Nb<sub>7</sub>S<sub>12</sub> (niobium sulfide) in C2/m, No. 12 | PBEsol+DMFT | long-time d-shell moment in the paramagnet (maximum over sites): 0.792 Bohr magnetons | largest instantaneous d-shell moment m<sub>inst</sub>: 1.788 Bohr magnetons | ratio of the quasiparticle effective mass to the band mass: 1.522
L12 PtNi3 in Pm-3m, Sc substituting for Pt, 1 in 8 | PBEsol+DMFT | long-time d-shell moment in the paramagnet (maximum over sites): 0.295 Bohr magnetons | largest instantaneous d-shell moment m<sub>inst</sub>: 1.049 Bohr magnetons